Calculated properties

Ti₂Ge₂F₁₅ (P3, No. 143) by r²SCAN+U+rVV10 => cell volume V (38 atoms) 680.6 Å³
YScAl₆ intermetallic (P4/mmm, No. 123) by r2SCAN => cell volume V 144.4 Å³, number of atoms in the cell 8
AgSe₂ (silver selenide) (C2/m, No. 12) by r²SCAN+rVV10 => cell volume V (12 atoms) 278.0 Å³, volume per atom 23.17 Å³
Ga₄BN₄As (R3m, No. 160) by r²SCAN+rVV10 => cell volume V (hexagonal axes) 376.8 Å³, number of atoms in the cell 30, volume per atom 12.56 Å³
Ca₅Mg₆ intermetallic (C2/m, No. 12) by r2SCAN => cell volume V 674.3 Å³, number of atoms in the cell 22, volume per atom 30.65 Å³
barium aluminate (R3, No. 146) by r2SCAN => cell volume V (hexagonal axes) 334.5 Å³, number of formula units Z 3
α-Sn (Fd-3m) by SCAN => cell volume V (8 atoms) 280.2 Å³
Pb3SnHgTe5 (R3m) by LDA => cell volume V (hexagonal axes) 924.6 Å³, number of atoms in the cell 30
WHBr₆ (P1̄, No. 2) by r²SCAN+U+rVV10 => cell volume V (8 atoms) 217.9 Å³
Sr2CaAgN (P4/mmm) by r²SCAN+rVV10 => cell volume V 131.3 Å³, number of formula units Z 1
MgLa2O4 (Imma) by r²SCAN+D3(BJ)-ATM => cell volume V 439.1 Å³, number of atoms in the cell 28
K₄AgAuBr₁₀ (potassium silver gold bromide) (P4mm, No. 99) by PBEsol => cell volume V (Z = 1) 513.1 Å³
FeGeAsO (P4/nmm) by r²SCAN+rVV10 => cell volume V 150.7 Å³, number of formula units Z 2, volume per atom 18.84 Å³
InGaP₂N₄O₂ (P1, No. 1) by revPBE => cell volume V 131.9 Å³, number of formula units Z 1, volume per atom 13.19 Å³
Sc₃Cu intermetallic (Pm3̄m, No. 221) by r2SCAN => cell volume V (Z = 1) 81.70 Å³, volume per atom 20.42 Å³
RuPd₃Al₄ intermetallic (Im3̄m, No. 229) by r2SCAN => cell volume V (Z = 2) 221.9 Å³
PdAu intermetallic (I4₁/amd, No. 141) by r2SCAN => cell volume V (Z = 4) 129.4 Å³
Cd3Hg3SSe5 (P3m1) by optB88-vdW => cell volume V (12 atoms) 359.4 Å³
hexagonal-diamond Ge (P63/mmc) by r2SCAN => cell volume V (4 atoms) 91.26 Å³
NaRhS2 (P-3m1) by SevenNet-l3i5 (machine-learned potential) => cell volume V (Z = 1) 72.78 Å³, volume per atom 18.20 Å³
LaTiO₂Te (P4/mmm, No. 123) by PBEsol => cell volume V (Z = 1) 90.85 Å³
KRbSn₂O₃ (potassium rubidium tin oxide) (R3̄m, No. 166) by PBE+D3(BJ) => cell volume V (hexagonal axes, 21 atoms) 468.8 Å³
Ca2CuZn3Ga4 (P-4m2) by r2SCAN => cell volume V 185.0 Å³, number of formula units Z 1
Ba₃MgAg₂ intermetallic (P4/mmm, No. 123) by r2SCAN => cell volume V 219.3 Å³, number of formula units Z 1, volume per atom 36.55 Å³
Pr2ZnBi4 (P-4m2) by r2SCAN => cell volume V (Z = 1) 211.8 Å³
calcite-type vanadium borate by PET-OMat-S (machine-learned potential) => cell volume V (hexagonal axes, Z = 6) 282.0 Å³
ZrNi₅ intermetallic (Cmmm, No. 65) by HSE06 => cell volume V 144.0 Å³, number of atoms in the cell 12
MgPb₅Se₃Te₃ (P3m1, No. 156) by PBEsol => cell volume V 457.1 Å³, number of formula units Z 1
TiTaSi (P4/nmm) by PET-OMAD-S (machine-learned potential) => cell volume V 97.59 Å³, number of formula units Z 2
barium zincate (I4̄2d, No. 122) by r2SCAN => cell volume V (16 atoms) 251.7 Å³
alpha-strontium by LDA => cell volume V 194.2 Å³, number of atoms in the cell 4
Fe₂Co₂N (iron cobalt nitride) (P4/mmm, No. 123) by PBE => cell volume V (Z = 1) 52.72 Å³